| compound | space group | case | experiment | method | remark | result |
|---|---|---|---|---|---|---|
| PtAg3 intermetallic | Pm-3m | - | - | GGA-PBEsol | - | formation energy from the elements 0.01 eV atom⁻¹ |
| AlRhO2 (aluminum rhodium oxide) | P63/mmc | - | - | r²SCAN | - | reflectivity for light of wavelength 450 nm 46 %; reflectivity for light of wavelength 550 nm 51 %; reflectivity for light of wavelength 633 nm 61 %; reflectivity for light of wavelength 650 nm 62 % |
| cubic SiP2O7 | Pa-3 | - | - | r2SCAN+SOC | - | valence-band split-off energy 0.010 eV; valence-band spin splitting 0.00 meV; linear-in-k valence-band spin-splitting parameter 0.00 eV Å; SOC-induced conduction-band spin splitting 0.00 meV; linear spin-splitting coefficient of the conduction band 0.00 eV Å |
| Zn4Hg3S6Se | R3m | at 1 GPa | - | GGA-PBEsol | without LO-TO splitting | highest optical phonon frequency at Γ 340 cm^-1 |
| MoMn4C2 (molybdenum manganese carbide) | C2/c | u: 6.4, double counting: fixed, bands: r2scan, kelvin: 600 | - | r2SCAN+DMFT at 600 K with U = 6.4 eV and a fixed double counting | - | share of the density of states projected onto magnetic ions at the poorer gap edge in dynamical mean-field theory (0 if there is no gap or a wide band sets it) 0.00 % |
| Ca0.492Sr0.508O | Fm-3m | substitutionally disordered alloy | - | r²SCAN | - | mean nearest-neighbour Ca–O distance 2.45 Å; mean nearest-neighbour Sr–O distance 2.53 Å |
| ZrS3/phosphorene bilayer | - | - | - | r2SCAN+rVV10 with HSE06 band edges | - | E_c(top layer) - E_c(bottom layer) -0.788 eV |
| MoO3 (molybdenum oxide) | Pna21 | - | - | r²SCAN | - | spontaneous electric polarisation (P_s) 5.7 μC/cm2; upper bound on the polarization switching barrier 0.3 meV atom⁻¹; upper bound on the polar well depth 0.3 meV atom⁻¹; intrinsic coercive field E_c (upper bound) 1.0 MV/cm; energy difference ΔE (non-polar reference minus polar structure) 0.3 meV atom⁻¹ |
| ZrPdGa5 intermetallic | P4/mmm | - | - | r²SCAN | - | shear modulus G 37.0 GPa; elastic modulus 99.4 GPa; Poisson's ratio ν 0.34; ρ 7.50 g cm⁻³; bulk modulus 105 GPa; universal elastic anisotropy (A_U) 0.27 |
| Ni5Al3 intermetallic | P3m1 | FM | - | HSE | - | density of states within about 0.4 eV of the Fermi energy 0.354 states/eV per atom; electron spin polarization in an energy window around E_F -20.81 %; largest on-site spin moment 1.069 μB |
| Cd3TeS2 | Cmc21 | - | - | a calculation of effective masses (r2SCAN on HSE06's structure, without spin-orbit coupling) | - | m*_DOS,e 0.13 m0; m*_DOS,h 1.97 m0; average hole effective mass 1.38 m0; minimum energy separation to the next conduction band for states near the CBM 1.17 eV; lightest principal electron mass 0.13 m0; electron effective mass in the heaviest direction 0.15 m0 |
| Ta4Cr intermetallic | I4/m | - | - | r²SCAN | - | shear modulus G 58.4 GPa; elastic modulus 160 GPa; Poisson's ratio ν 0.37; ρ 15.3 g cm⁻³; bulk modulus 210 GPa; universal elastic anisotropy (A_U) 0.13 |
| K2MnF4 (potassium manganese fluoride) | Fmmm | - | - | DFT-LDA | - | net magnetic moment μ 0.00 μB/atom |
| BeCdSn2P4 (beryllium cadmium tin phosphide) | I-4 | - | - | HSE06+SOC | - | S_undoped(900 K) -142 μV K⁻¹ |
| Ca4Hf3O10 (calcium hafnium oxide) | I4/mmm | - | - | HSE | - | lattice parameter a 4.062 Å; unit-cell edge length c 28.19 Å; ρ 6.109 g cm⁻³; average nearest-neighbour interatomic distance 2.144 Å |
| Cs3Fe2S4 (cesium iron sulfide) | Pnma | - | - | r2SCAN+rVV10 | - | average volume per atom 29.6 Å3/atom |
| CrB-type YSi | Cmcm | (001) surface, 5.7 Å film | bulk YSi (Cmcm): band gap 0 eV (metallic, no gap) | HSE | - | calculated energy gap 0.00 eV |
| TiMoCN | P-3m1 | - | - | GGA-PBEsol | - | frequency of the lowest Γ-point optical mode (negative values denote imaginary frequencies) 134.6 cm^-1; phonon-limited in-plane resistivity ρ_ab at room temperature 26.30 μΩ·cm; c-axis ρ_e-ph at room temperature 131.7 μΩ·cm; λ_ep 0.459; electron mean free path at room temperature 3.372 nm |
| SrPd4As3 (strontium palladium arsenide) | P4/mmm | - | - | r²SCAN | - | C11 163 GPa; C12 66.6 GPa; C13 85.9 GPa; C33 145 GPa; C44 34.5 GPa; C66 23.5 GPa |
| Y4RuAu3 intermetallic | P4/mmm | - | - | r²SCAN | - | average volume per atom 22.1 Å3/atom |
| C12H12N4S2 | P21/c | - | - | r2SCAN+rVV10 shifted to the HSE06 gap | - | photon energy at which the direct absorption coefficient reaches 1 μm⁻¹ 3.92 eV; calculated offset of the absorption onset above the band gap 0.12 eV; photon energy at which the direct absorption coefficient reaches 10 μm⁻¹ 4.52 eV; direct absorption coefficient at 589 nm 0.00 per μm; ideal PCE at 0.5 μm absorber thickness (direct transitions only) 0.1 % |
| Pd5TlP | P4/mmm | - | - | r²SCAN | - | calculated energy gap including spin-orbit interaction 0.00 eV |
| Tl5BrF4 | C2/m | - | - | r2SCAN+rVV10 | - | energy above the hull (EAH) 61 meV atom⁻¹; E_coh 3.32 eV atom⁻¹; ρ 8.44 g cm⁻³; heat of formation with spin-orbit effects included -1.553 eV atom⁻¹ |
| Hf2Zr2C2SeS | P-6m2 | P-6m2 configuration, 37% heteroatomic pairs | - | DFT-LDA | - | density of states within about 0.4 eV of the Fermi energy 0.214 states/eV per atom |
| SrCaZr2O6 (strontium calcium zirconium oxide) | I-42m | - | - | GGA-PBEsol | - | CBM effective mass 0.91 m0 |
| Zr2PdZn3 | Fmmm | - | - | r²SCAN | - | average volume per atom 16.7 Å3/atom |
| C11H14Cl2F4N2OOs | P-1 | 189Os Mössbauer parameters | - | r2SCAN+rVV10 | - | mean isomer shift δ (vs. ¹⁸⁹Ir source) 1.18 mm/s |
| amorphous Ge28As10Si10Se52 | - | - | - | r2SCAN+rVV10 | a learned potential made the glass; its conductivities tend to be high | minimum thermal conductivity κ_min at room temperature from the Cahill model 0.33 W m-1 K-1; glass-limit thermal conductivity from Cahill's formula for T ≫ Θ_D 0.33 W m-1 K-1; longitudinal sound velocity 2.60 km/s; shear wave velocity 1.48 km/s |
| Y3Ir2Ga7 intermetallic | Cmmm | - | - | r²SCAN | - | imaginary part of the interband dielectric function at 0.5 eV 45; imaginary part of the interband dielectric function at 0.75 eV 35; imaginary part of the interband dielectric function at 1 eV 30; imaginary part of the interband dielectric function at 1.25 eV 29; imaginary part of the interband dielectric function at 1.5 eV 24; imaginary part of the interband dielectric function at 2 eV 21 |
| NH4F·NH3 | Pca21 | - | - | HSE | - | calculated min. direct gap 6.54 eV; calculated energy gap including spin-orbit interaction 6.54 eV |
| beta-Ga2O3 | - | defect pair of a substitutional lithium impurity at the gallium site and a substitutional iron impurity at the gallium site (Li_Ga–Fe_Ga) | - | HSE | - | binding energy E_b for (Fe_Ga-Li_Ga) (q = +2) from Fe_Ga (q = +1) + Li_Ga (q = +1) (isolated defects minus complex) 0.06 eV; binding energy E_b for (Fe_Ga-Li_Ga) (q = +1) from Fe_Ga (q = 0) + Li_Ga (q = +1) (isolated defects minus complex) 0.28 eV; binding energy E_b for (Fe_Ga-Li_Ga) (q = 0) from Fe_Ga (q = 0) + Li_Ga (q = 0) (isolated defects minus complex) 0.24 eV; binding energy E_b for (Fe_Ga-Li_Ga) (q = -1) from Fe_Ga (q = 0) + Li_Ga (q = -1) (isolated defects minus complex) 0.28 eV; binding energy E_b for (Fe_Ga-Li_Ga) (q = -2) from Fe_Ga (q = 0) + Li_Ga (q = -2) (isolated defects minus complex) 0.09 eV |
| VNi3Se4 | P-42m | - | - | r²SCAN | - | ρ 5.884 g cm⁻³; average nearest-neighbour interatomic distance 2.341 Å |